Simulation summary

SnB2O3F2 (P31m)
functional: r²SCAN
Fröhlich coupling constant α for electrons: 3.91
electron polaron binding energy E_p: 234 meV
polaronic electron mass: 2.9 m_0
hole Fröhlich parameter α_h: 4.74
polaron binding energy for holes: 287 meV
effective mass of the hole polaron: 6.5 m_0

SrYCuSe3 (Cmcm)
functional: r²SCAN
Fröhlich coupling constant α for electrons: 1.69
electron polaron binding energy E_p: 41 meV
polaronic electron mass: 0.89 m_0
hole Fröhlich parameter α_h: 1.73
polaron binding energy for holes: 42 meV
effective mass of the hole polaron: 0.92 m_0

C4H8N2O6U (C2/c)
functional: r2SCAN+rVV10 and r2SCAN
Fröhlich coupling constant α for electrons: 15.6
hole Fröhlich parameter α_h: 7.27
effective LO phonon energy ħω_LO: 44 meV

aluminium molybdate (Pbcn)
functional: r²SCAN
Fröhlich coupling constant α for electrons: 8.00
hole Fröhlich parameter α_h: 4.81
polaron binding energy for holes: 419 meV
effective LO phonon energy ħω_LO: 81 meV

Ba2NdAlO5 (P21)
functional: r²SCAN
Fröhlich coupling constant α for electrons: 2.83
electron polaron binding energy E_p: 144 meV
polaronic electron mass: 0.96 m_0
effective LO phonon energy ħω_LO: 49 meV

Zn4B6O13 (I-43m)
functional: r²SCAN
Fröhlich coupling constant α for electrons: 1.98
electron polaron binding energy E_p: 175 meV
polaronic electron mass: 0.94 m_0
hole Fröhlich parameter α_h: 5.28
polaron binding energy for holes: 492 meV
effective LO phonon energy ħω_LO: 86 meV

Sr2Pb (Pnma)
functional: r²SCAN
Fröhlich coupling constant α for electrons: 0.238
electron polaron binding energy E_p: 2.9 meV
hole Fröhlich parameter α_h: 0.497
polaron binding energy for holes: 6.1 meV
effective LO phonon energy ħω_LO: 12 meV

Sr2SiSe4 (Ama2)
functional: r2SCAN+rVV10 and r2SCAN
Fröhlich coupling constant α for electrons: 1.95
electron polaron binding energy E_p: 41 meV
polaronic electron mass: 0.74 m_0
hole Fröhlich parameter α_h: 3.06
polaron binding energy for holes: 66 meV
effective mass of the hole polaron: 2.5 m_0

ordered Mg0.5Zn0.5Te (Pmn2_1)
functional: r2SCAN+rVV10 and r2SCAN
Fröhlich coupling constant α for electrons: 0.424
electron polaron binding energy E_p: 13 meV
polaronic electron mass: 0.20 m_0
hole Fröhlich parameter α_h: 0.835
polaron binding energy for holes: 25 meV
effective LO phonon energy ħω_LO: 30 meV

Ba2TaN3 (C2/c)
functional: r²SCAN
Fröhlich coupling constant α for electrons: 2.26
electron polaron binding energy E_p: 89 meV
polaronic electron mass: 1.3 m_0
effective LO phonon energy ħω_LO: 38 meV

ordered Cd0.5Zn0.5S (Pmn2_1)
functional: r²SCAN
Fröhlich coupling constant α for electrons: 0.572
electron polaron binding energy E_p: 22 meV
polaronic electron mass: 0.20 m_0
hole Fröhlich parameter α_h: 1.23
polaron binding energy for holes: 48 meV
effective LO phonon energy ħω_LO: 38 meV

BaSrAg2S2F2 (P4mm)
functional: r²SCAN
Fröhlich coupling constant α for electrons: 2.18
electron polaron binding energy E_p: 66 meV
polaronic electron mass: 0.61 m_0
hole Fröhlich parameter α_h: 4.24
polaron binding energy for holes: 135 meV
effective LO phonon energy ħω_LO: 29 meV

wurtzite indium monophosphide (P6_3mc)
functional: r2SCAN+rVV10 and r2SCAN
Fröhlich coupling constant α for electrons: 0.128
electron polaron binding energy E_p: 5.4 meV
polaronic electron mass: 0.086 m_0
hole Fröhlich parameter α_h: 0.316
polaron binding energy for holes: 13 meV
effective mass of the hole polaron: 0.66 m_0

Ba2Cu2Cd2S5 (C2/m)
functional: r²SCAN
Fröhlich coupling constant α for electrons: 1.18
electron polaron binding energy E_p: 30 meV
polaronic electron mass: 0.34 m_0
hole Fröhlich parameter α_h: 2.08
polaron binding energy for holes: 55 meV
effective mass of the hole polaron: 1.4 m_0

Sr5N2Se2 (C2/m)
functional: r2SCAN+rVV10 and r2SCAN
Fröhlich coupling constant α for electrons: 1.33
electron polaron binding energy E_p: 46 meV
polaronic electron mass: 0.36 m_0
hole Fröhlich parameter α_h: 3.31
polaron binding energy for holes: 117 meV
effective mass of the hole polaron: 3.5 m_0

LaVN3 (P1)
functional: r²SCAN
Fröhlich coupling constant α for electrons: 1.52
electron polaron binding energy E_p: 87 meV
polaronic electron mass: 2.8 m_0
hole Fröhlich parameter α_h: 1.03
polaron binding energy for holes: 58 meV
effective mass of the hole polaron: 1.2 m_0

Zr3SnO8 (I-42m)
functional: r²SCAN
Fröhlich coupling constant α for electrons: 3.14
electron polaron binding energy E_p: 192 meV
polaronic electron mass: 2.1 m_0
hole Fröhlich parameter α_h: 4.16
polaron binding energy for holes: 257 meV
effective mass of the hole polaron: 5.3 m_0

SrUO4 (R-3m)
functional: r²SCAN
Fröhlich coupling constant α for electrons: 4.25
electron polaron binding energy E_p: 298 meV
hole Fröhlich parameter α_h: 2.48
polaron binding energy for holes: 168 meV
effective mass of the hole polaron: 2.8 m_0
effective LO phonon energy ħω_LO: 65 meV

BOYS (R-3)
functional: r²SCAN
Fröhlich coupling constant α for electrons: 3.03
electron polaron binding energy E_p: 170 meV
polaronic electron mass: 1.1 m_0
hole Fröhlich parameter α_h: 11.7
effective LO phonon energy ħω_LO: 53 meV

Er3CuSiS7 (P6_3)
functional: r²SCAN
Fröhlich coupling constant α for electrons: 1.45
electron polaron binding energy E_p: 46 meV
polaronic electron mass: 0.96 m_0
hole Fröhlich parameter α_h: 1.86
polaron binding energy for holes: 59 meV
effective mass of the hole polaron: 1.6 m_0

Al(OH)2Cl·2H2O (C2/c)
functional: r2SCAN+rVV10 and r2SCAN
Fröhlich coupling constant α for electrons: 2.53
electron polaron binding energy E_p: 163 meV
polaronic electron mass: 0.81 m_0
effective LO phonon energy ħω_LO: 62 meV

CdSiAsP (Cc)
functional: r²SCAN
Fröhlich coupling constant α for electrons: 0.237
electron polaron binding energy E_p: 8.0 meV
polaronic electron mass: 0.37 m_0
hole Fröhlich parameter α_h: 0.213
polaron binding energy for holes: 7.1 meV
effective mass of the hole polaron: 0.25 m_0

Y2(CN2)3 (C2/m)
functional: r²SCAN
Fröhlich coupling constant α for electrons: 2.92
electron polaron binding energy E_p: 171 meV
hole Fröhlich parameter α_h: 3.91
polaron binding energy for holes: 234 meV
effective LO phonon energy ħω_LO: 59 meV

Na3VO4·3H2O (R3)
functional: r²SCAN
Fröhlich coupling constant α for electrons: 9.71
hole Fröhlich parameter α_h: 12.5
effective LO phonon energy ħω_LO: 59 meV